| compound | space group | method | result |
|---|---|---|---|
| BaGeTeO6 | P-6c2 | r2SCAN+rVV10 | unit cell volume (18 atoms) 260.6 Å³ |
| CaZrNb2O8 | I-4m2 | HSE06 | unit cell volume 330.8 Å³; number of atoms in the cell 24 |
| fcc copper | - | optB86b-vdW | unit cell volume 46.59 Å³; number of atoms in the cell 4 |
| CdGa2HfO6 | P-3m1 | r2SCAN+D3(BJ) | unit cell volume (Z = 1) 116.6 Å³ |
| TiNiP2 | P6_3/mmc | r2SCAN | unit cell volume (8 atoms) 110.0 Å³ |
| SrAuP | I-4m2 | r2SCAN | unit cell volume 279.5 Å³; number of atoms in the cell 12 |
| Ti2SnSe6 | P-3m1 | r2SCAN+rVV10+SOC | unit cell volume (Z = 1) 212.4 Å³ |
| InSH | Pm | rev-vdW-DF2 | unit cell volume (6 atoms) 136.7 Å³ |